## amorphous Ca0.7Nb0.3O1.45 gate dielectric on InGaP2
r2SCAN with hybrid band edges results
remark: a learned potential made the glass; this method failed its lab check
conduction-band edge of Ca0.7Nb0.3O1.45 above that of InGaP2: 1.477 eV
valence-band edge of InGaP2 above that of Ca0.7Nb0.3O1.45: 2.686 eV

## CuAl deposited on InGaP2 (001)
r2SCAN with HSE06 band edges results
remark: this method failed its lab check
Φ_Bn: 0.66 eV
Φ_Bp: 1.08 eV

## Lu deposited on Ga2AsP (001)
r2SCAN with HSE06 band edges results
remark: this method failed a lab check: a barrier's change between two contacts on one III–V crystal; this method failed a lab check: a barrier's change between two nitrides or other such compounds on Si or Ge
Φ_Bn: 0.48 eV
Φ_Bp: 1.32 eV

## Fm-3m Ag(111) on P4/nmm Ba2OTe(001)
r2SCAN+rVV10 with HSE06 band edges results
remark: this method failed a lab check: a barrier's change between two metals on one substrate
Φ_Bn: 0.65 eV
Φ_Bp: 1.76 eV